DFT results

## CuC₂N₂S₂ [C2/m, monoclinic]
rVV10 results
cell volume (Z = 2): 238.7 Å³

## Li₂InSbSe₄ [I4̄m2, tetragonal]
PBEsol results
cell volume: 347.1 Å³
number of formula units Z: 2

## SrSiP [P4/nmm, tetragonal]
r2SCAN results
cell volume (6 atoms): 153.3 Å³

## Ag12In3Au [Im-3m]
PET-OMat-S (machine-learned potential) results
cell volume (Z = 2): 599.0 Å³

## Mg2AsBr [R3m]
vdW-DF-cx results
cell volume (hexagonal axes): 352.6 Å³
number of formula units Z: 3

## Ca₂La₄Pd₃Pt₃ [I4/mmm, tetragonal]
PBEsol results
cell volume: 545.2 Å³
number of formula units Z: 2

## scandium oxyorthosilicate [Cmc2₁, orthorhombic]
PBEsol results
cell volume (Z = 4): 362.5 Å³

## Sr2Cu3InO7 [Pmmm]
PET-MAD-S 1.6 (machine-learned potential) results
cell volume: 158.3 Å³
number of atoms in the cell: 13
volume per atom: 12.18 Å³

## Fe₂MoO₅(OH) [P1, triclinic]
r²SCAN+U results
cell volume: 243.2 Å³
number of formula units Z: 2

## LiMg6InO8 [Fm-3m]
r2SCAN results
cell volume (64 atoms): 618.9 Å³

## Ge2Sn4SiC [Amm2]
HSE06 results
cell volume: 398.8 Å³
number of atoms in the cell: 16

## HfZr2Co3Zn3In3 [Imm2]
HSEsol results
cell volume: 373.0 Å³
number of formula units Z: 2